{"formula": "Ca4SbBr5", "sg": "C2/m", "xc": "PBEsol", "unit cell volume (Z = 2) [Å³]": 648.9}
{"formula": "In2SnSiO7", "sg": "Cm", "xc": "SevenNet-l3i5 (machine-learned potential)", "unit cell volume [Å³]": 304.5, "number of atoms in the cell": 22, "volume per atom [Å³]": 13.84}
{"formula": "normal spinel Mg2SnO4", "sg": "Fd-3m", "xc": "rigid-ion Morse (force field)", "unit-cell volume (56 atoms) [Å³]": 649.5}
{"formula": "ZrHgS2", "sg": "R-3m", "xc": "r2SCAN", "unit-cell volume (hexagonal axes, Z = 3) [Å³]": 312.2}
{"formula": "Sr2HfTiO6", "sg": "Fm-3m", "xc": "PBE", "cell volume [Å³]": 530.4, "number of atoms in the cell": 40}
{"formula": "Janus SnSSe", "sg": "P3m1", "xc": "PBE+D3(BJ)", "unit cell volume [Å³]": 71.76, "number of atoms in the cell": 3, "volume per atom [Å³]": 23.92}
{"formula": "MoN", "sg": "P63/mmc", "xc": "BLYP", "volume of the unit cell (8 atoms) [Å³]": 84.62}
{"formula": "Ga4SnSb2S", "sg": "Fmm2", "xc": "HSE06", "cell volume V [Å³]": 2610, "number of atoms in the cell": 96}
{"formula": "MnNi4Ga", "sg": "C2/m", "xc": "r2SCAN", "unit cell volume (12 atoms) [Å³]": 136.2, "volume per atom [Å³]": 11.35}
{"formula": "K2CuBAs2", "sg": "Cmcm", "xc": "r2SCAN", "conventional cell volume (24 atoms) [Å³]": 716.9, "volume per atom [Å³]": 29.87}
{"formula": "RbSrRhF6", "sg": "P312", "xc": "r2SCAN-L", "volume of the conventional unit cell (Z = 1) [Å³]": 155.4}
{"formula": "RbMgMoF6", "sg": "Imma", "xc": "r2SCAN+U", "cell volume V [Å³]": 583.6, "number of atoms in the cell": 36}